Calculated properties

Q: What does PBEsol+DMFT give for a (1 0 0) slab of Ga2PdPtLa (space group P4/nmm) (t_film = 4.3 Å)?
A: The linear specific heat coefficient γ is 7.450 mJ/(mol K²).

Task: estimate the PBEsol+DMFT result for TiCr2AlC2 (space group P63/mmc).
Answer: linear specific heat coefficient γ 17.100 mJ/(mol K²)

Task: estimate the PBEsol+DMFT result for Pd2HoSi2 (space group I4/mmm).
Answer: linear specific heat coefficient γ 4.920 mJ/(mol K²)

Q: What does PBEsol+DMFT give for GaTi2N (space group R-3m)?
A: The linear specific heat coefficient γ is 5.048 mJ/(mol K²).

Q: What does PBEsol+DMFT give for NiIr (space group P4/mmm)?
A: The linear specific heat coefficient γ is 5.958 mJ/(mol K²).

Q: What does PBEsol+DMFT give for Sn2Rh (space group I4/mcm)?
A: The linear specific heat coefficient γ is 2.898 mJ/(mol K²).

Task: estimate the PBEsol+DMFT result for InMo3 (space group Pm-3n).
Answer: linear specific heat coefficient γ 5.820 mJ/(mol K²)

Q: What does PBEsol+DMFT give for Zr2Nb4C3 (space group P-3m1)?
A: The linear specific heat coefficient γ is 18.639 mJ/(mol K²).

Q: What does PBEsol+DMFT give for a (0 1 0) slab of AlNbHf2 (space group Cmcm) (t_film = 4.9 Å)?
A: The linear specific heat coefficient γ is 5.832 mJ/(mol K²).

Q: What does PBEsol+DMFT give for TiHf3CN3 (space group I4mm)?
A: The linear specific heat coefficient γ is 6.264 mJ/(mol K²).

Q: What does PBEsol+DMFT give for Hf2MoSe3Te3 (space group P3m1)?
A: The linear specific heat coefficient γ is 6.165 mJ/(mol K²).

Q: What does PBEsol+DMFT give for Al4Co4SiGe3 (space group I4mm)?
A: The linear specific heat coefficient γ is 22.68 mJ/(mol K²).

Q: What does PBEsol+DMFT give for MoWSi2C4 (space group P3m1)?
A: The linear specific heat coefficient γ is 9.896 mJ/(mol K²).

Task: estimate the PBEsol+DMFT result for AgNiP (space group F-43m).
Answer: linear specific heat coefficient γ 6.315 mJ/(mol K²)

Q: What does PBEsol+DMFT give for PdPt6 (space group C2/m)?
A: The linear specific heat coefficient γ is 31.437 mJ/(mol K²).

Q: What does PBEsol+DMFT give for RhPtAl2 (space group Fm-3m)?
A: The linear specific heat coefficient γ is 6.092 mJ/(mol K²).

Q: What does PBEsol+DMFT give for TiZrC (space group P-62m)?
A: The linear specific heat coefficient γ is 4.914 mJ/(mol K²).

Q: What does PBEsol+DMFT give for MoCu3 (space group Pmmn) (on the lattice of MoNi3)?
A: The linear specific heat coefficient γ is 8.888 mJ/(mol K²).

Q: What does PBEsol+DMFT give for RuFe2Sc3Si3 (space group Amm2)?
A: The linear specific heat coefficient γ is 17.604 mJ/(mol K²).

Task: estimate the PBEsol+DMFT result for GaNiSe2 (space group Pmn2_1).
Answer: linear specific heat coefficient γ 19.404 mJ/(mol K²)

Task: estimate the PBEsol+DMFT result for TiTa2Sr3O9 (space group P-3m1) (-0.8% axial strain in the [11-20] direction).
Answer: linear specific heat coefficient γ 12.14 mJ/(mol K²)

Task: estimate the PBEsol+DMFT result for AlNbTiC (space group P6_3mc).
Answer: linear specific heat coefficient γ 3.368 mJ/(mol K²)

Task: estimate the PBEsol+DMFT result for InAlZnTi3 (space group I4/mmm).
Answer: linear specific heat coefficient γ 19.068 mJ/(mol K²)

Task: estimate the PBEsol+DMFT result for cobalt (Co) (space group Fm-3m).
Answer: linear specific heat coefficient γ 13.03 mJ/(mol K²)
Experiment gives Co (hex, P63/mmc) a Sommerfeld coefficient of 4.7 mJ/(mol K²).